Computed values

- AgTa2 (P-3m1): GGA-PBEsol second-order elastic constant C13 96.58 GPa, second-order elastic constant C33 439.5 GPa, second-order elastic constant C44 31.24 GPa, polarization-averaged intraband plasma energy 6.162 eV, basal-plane Drude plasma energy ħω_p 4.418 eV, intraband plasma frequency ωp (E ∥ c) 8.652 eV
- VTaN2 (P-6m2): GGA-PBEsol second-order elastic constant C13 196.3 GPa, second-order elastic constant C33 683.1 GPa, second-order elastic constant C44 193.6 GPa, polarization-averaged intraband plasma energy 3.014 eV, basal-plane Drude plasma energy ħω_p 2.842 eV, intraband plasma frequency ωp (E ∥ c) 3.332 eV
- ε-HfH2 (I4/mmm): LDA second-order elastic constant C13 132.8 GPa, second-order elastic constant C33 187.6 GPa, second-order elastic constant C44 44.53 GPa, Hill-averaged Poisson ratio 0.393, longitudinal sound velocity vl (polycrystalline) 4.217 km s⁻¹, transverse wave speed cT in a polycrystalline solid 1.768 km s⁻¹
- scandium monosulfide (P63/mmc): r²SCAN second-order elastic constant C13 79.62 GPa, second-order elastic constant C33 201.7 GPa, second-order elastic constant C44 88.25 GPa, Hill-averaged Poisson ratio 0.234, longitudinal sound velocity vl (polycrystalline) 7.399 km s⁻¹, transverse wave speed cT in a polycrystalline solid 4.360 km s⁻¹
- wurtzite beryllium oxide (P63mc): GGA-PBEsol second-order elastic constant C13 89.39 GPa, second-order elastic constant C33 474.2 GPa, second-order elastic constant C44 136.9 GPa, Hill-averaged Poisson ratio 0.213, longitudinal sound velocity vl (polycrystalline) 11.84 km s⁻¹, transverse wave speed cT in a polycrystalline solid 7.149 km s⁻¹ [observed: C13 88.48 GPa (hexagonal, single crystal, 298 K), C33 491.6 GPa (wurtzite, 298 K, ultrasonic), C44 147.7 GPa (wurtzite, 298 K, ultrasonic), Poisson's ratio 0.26 (ceramic, 99.5% BeO), longitudinal speed of sound 12.05 km/s (bromellite, polycrystal, 298 K, ultrasonic interferometry), transverse speed of sound 7059 m/s (ceramic, 99.5% pure, density 2.86 g/cm3, goniometric acoustic velocity)]
- YInN2 (P-4m2): GGA-PBEsol second-order elastic constant C13 109.3 GPa, second-order elastic constant C33 137.9 GPa, second-order elastic constant C44 42.68 GPa, Hill-averaged Poisson ratio 0.376, longitudinal sound velocity vl (polycrystalline) 5.374 km s⁻¹, transverse wave speed cT in a polycrystalline solid 2.394 km s⁻¹
- CuNiCoMo (I-4m2): GGA-PBEsol second-order elastic constant C13 195.1 GPa, second-order elastic constant C33 352.6 GPa, second-order elastic constant C44 118.5 GPa, polarization-averaged intraband plasma energy 4.213 eV, basal-plane Drude plasma energy ħω_p 4.956 eV, intraband plasma frequency ωp (E ∥ c) 2.030 eV